formula & symmetry & theory & ħω_p [eV] & Fermi velocity v$_{F}$ (rms) [×10⁵ m/s] & bulk resistivity × electron mean free path [×10⁻¹⁶ Ω m²] & ω$_{p}$,min [eV] & largest principal plasma frequency [eV] & product of bulk resistivity and mean free path (ρ$_{0λ}$) along the optimal axis [×10⁻¹⁶ Ω m²] \\
\hline
Sn$_{4}$CuSr & P2$_{1}$/m & r²SCAN & 4.77 & 7.33 & 17.1 & 2.90 & 5.55 & 13.3 \\